Computed values

Task: estimate the r2SCAN+rVV10 result for TiN(001) on In2O3(110) (bixbyite structure) (remark: this method failed a lab check: a work of adhesion's change between two substrates).
Answer: work of separation W_sep 1.86 J m⁻², Wad (capped at 2γ_metal) 1.86 J m⁻² and contact angle θ 87.5 degrees